Simulation summary

We ran r²SCAN on BaPdTeO<sub>6</sub> (P312) (for T = 600 K) and found that its single-grain lattice thermal conductivity κ<sub>l</sub> (a axis, 100 nm grain) is 4.2 W/(m K), its intragranular κ<sub>lat</sub> along the b axis (grain size 100 nm) is 4.2 W/(m K) and its κ<sub>L</sub> ∥ c (within one 100 nm grain) is 1.7 W/(m K).

When BaSc<sub>2</sub>Si<sub>3</sub>O<sub>10</sub> (P2<sub>1</sub>/m) (for T = 600 K) is calculated with r²SCAN, the single-grain lattice thermal conductivity κ<sub>l</sub> (a axis, 100 nm grain) is 2.1 W/(m K), the intragranular κ<sub>lat</sub> along the b axis (grain size 100 nm) is 2.1 W/(m K) and the κ<sub>L</sub> ∥ c (within one 100 nm grain) is 2.2 W/(m K).

We ran r2SCAN+rVV10 on Ba<sub>2</sub>SrB<sub>2</sub>S<sub>6</sub> (C2/m) (for T = 300 K) and found that its single-grain lattice thermal conductivity κ<sub>l</sub> (a axis, 100 nm grain) is 1.1 W/(m K), its intragranular κ<sub>lat</sub> along the b axis (grain size 100 nm) is 0.77 W/(m K) and its κ<sub>L</sub> ∥ c (within one 100 nm grain) is 0.80 W/(m K).

We ran r²SCAN on Zn<sub>2</sub>OSe (I-42d) (for T = 300 K) and found that its single-grain lattice thermal conductivity κ<sub>l</sub> (a axis, 100 nm grain) is 5.7 W/(m K), its intragranular κ<sub>lat</sub> along the b axis (grain size 100 nm) is 5.7 W/(m K) and its κ<sub>L</sub> ∥ c (within one 100 nm grain) is 5.9 W/(m K).

When BaZnOTe (P6<sub>3</sub>mc) (for T = 300 K) is calculated with r2SCAN+rVV10, the single-grain lattice thermal conductivity κ<sub>l</sub> (a axis, 100 nm grain) is 3.8 W/(m K), the intragranular κ<sub>lat</sub> along the b axis (grain size 100 nm) is 3.8 W/(m K) and the κ<sub>L</sub> ∥ c (within one 100 nm grain) is 1.9 W/(m K).

We ran r2SCAN+rVV10 on CdBeTe2 (Pna21) (at 600 K) and found that its single-grain lattice thermal conductivity κ<sub>l</sub> (a axis, 100 nm grain) is 1.3 W/(m K), its intragranular κ<sub>lat</sub> along the b axis (grain size 100 nm) is 1.6 W/(m K) and its κ<sub>L</sub> ∥ c (within one 100 nm grain) is 1.4 W/(m K).

We ran r2SCAN+rVV10 on Zn2SnSe4 (I-42m) (at 300 K) and found that its single-grain lattice thermal conductivity κ<sub>l</sub> (a axis, 100 nm grain) is 2.7 W/(m K), its intragranular κ<sub>lat</sub> along the b axis (grain size 100 nm) is 2.7 W/(m K) and its κ<sub>L</sub> ∥ c (within one 100 nm grain) is 3.9 W/(m K).

We ran r2SCAN+rVV10 on Ca<sub>4</sub>Se<sub>3</sub>S (P4/mmm) (for T = 300 K) and found that its single-grain lattice thermal conductivity κ<sub>l</sub> (a axis, 100 nm grain) is 8.6 W/(m K), its intragranular κ<sub>lat</sub> along the b axis (grain size 100 nm) is 8.6 W/(m K) and its κ<sub>L</sub> ∥ c (within one 100 nm grain) is 5.3 W/(m K).

When Ba2SrBi2 (Cmc21) (at 600 K) is calculated with r2SCAN+rVV10, the single-grain lattice thermal conductivity κ<sub>l</sub> (a axis, 100 nm grain) is 0.35 W/(m K), the intragranular κ<sub>lat</sub> along the b axis (grain size 100 nm) is 0.26 W/(m K) and the κ<sub>L</sub> ∥ c (within one 100 nm grain) is 0.28 W/(m K).

When MgCo<sub>2</sub>V<sub>2</sub>O<sub>8</sub> (C2/m) (for T = 600 K) is calculated with r2SCAN+U, the single-grain lattice thermal conductivity κ<sub>l</sub> (a axis, 100 nm grain) is 3.0 W/(m K), the intragranular κ<sub>lat</sub> along the b axis (grain size 100 nm) is 2.9 W/(m K) and the κ<sub>L</sub> ∥ c (within one 100 nm grain) is 3.2 W/(m K).

When V9S8 (P1) (at 300 K) is calculated with r²SCAN, the single-grain lattice thermal conductivity κ<sub>l</sub> (a axis, 100 nm grain) is 5.8 W/(m K), the intragranular κ<sub>lat</sub> along the b axis (grain size 100 nm) is 3.5 W/(m K) and the κ<sub>L</sub> ∥ c (within one 100 nm grain) is 5.1 W/(m K).

We ran r²SCAN on Na4P3 (Cmcm) (at 300 K) (remark: metallic, and in good metals electrons carry most of the heat; the lattice part leaves out scattering by electrons, so may be too high) and found that its single-grain lattice thermal conductivity κ<sub>l</sub> (a axis, 100 nm grain) is 1.6 W/(m K), its intragranular κ<sub>lat</sub> along the b axis (grain size 100 nm) is 1.1 W/(m K) and its κ<sub>L</sub> ∥ c (within one 100 nm grain) is 1.1 W/(m K).

We ran r²SCAN on KPd<sub>2</sub>O<sub>3</sub> (R-3m) (for T = 600 K) and found that its single-grain lattice thermal conductivity κ<sub>l</sub> (a axis, 100 nm grain) is 4.4 W/(m K), its intragranular κ<sub>lat</sub> along the b axis (grain size 100 nm) is 4.4 W/(m K) and its κ<sub>L</sub> ∥ c (within one 100 nm grain) is 1.0 W/(m K).

We ran r²SCAN on ErBi<sub>2</sub>O<sub>4</sub>Br (P4/mmm) (for T = 600 K) and found that its single-grain lattice thermal conductivity κ<sub>l</sub> (a axis, 100 nm grain) is 3.6 W/(m K), its intragranular κ<sub>lat</sub> along the b axis (grain size 100 nm) is 3.6 W/(m K) and its κ<sub>L</sub> ∥ c (within one 100 nm grain) is 0.60 W/(m K).

We ran r2SCAN+U on NiPtF<sub>6</sub> (P-31c) (for T = 300 K) and found that its single-grain lattice thermal conductivity κ<sub>l</sub> (a axis, 100 nm grain) is 4.8 W/(m K), its intragranular κ<sub>lat</sub> along the b axis (grain size 100 nm) is 4.8 W/(m K) and its κ<sub>L</sub> ∥ c (within one 100 nm grain) is 7.1 W/(m K).

When FeP<sub>3</sub>O<sub>11</sub> (C2/c) (for T = 600 K) is calculated with r2SCAN+U, the single-grain lattice thermal conductivity κ<sub>l</sub> (a axis, 100 nm grain) is 1.8 W/(m K), the intragranular κ<sub>lat</sub> along the b axis (grain size 100 nm) is 0.83 W/(m K) and the κ<sub>L</sub> ∥ c (within one 100 nm grain) is 1.4 W/(m K).